DFT results

| Crystal | Space group | Functional | Remark | Result | experiment |
|---|---|---|---|---|---|
| Pd₂AgAu₅ | Pbam | DFT (r2SCAN) | - | resistivity times mean free path along worst axis 12.6 ×10⁻¹⁶ Ω m² | - |
| BaPdO₂ | Cmcm | DFT (r2SCAN) | - | volume 19.0 Å³ per atom | - |
| Th₇Rh₃ | P6₃mc | DFT (r2SCAN) | - | lattice constant a 10.009 Å; lattice constant c 6.302 Å | a = 10.031, c = 6.287 Å (D102) |
| WSe₂ monolayer in contact with Ti(101̄0) | - | r²SCAN+rVV10 | the sheet didn't stay whole | unrelaxed work of separation 2.139 J/m²; spacing 2.093 Å; work function of the contact 3.969 eV; change of vacuum level on adding the sheet 0.373 eV | - |